CoFeMnPt [#99]; DFT-PBEsol (remark: another spin order may be lower); net magnetic moment 8.43 μB per formula unit
AlCu3Ti2 [#65]; DFT-PBEsol (remark: another spin order may be lower); magnetic moment 1.23 μB per formula unit